Calculated properties

According to G₀W₀@r2SCAN, Li3LaSb2 (No. 164) has a computed band gap by G0W0 to which the spectrum is moved of 0.38 eV and a computed band gap by G0W0 of 0.38 eV.

At the G₀W₀@r2SCAN level, SrAl2Se4 (No. 97) shows a computed band gap by G0W0 to which the spectrum is moved of 4.70 eV and a computed band gap by G0W0 of 4.70 eV.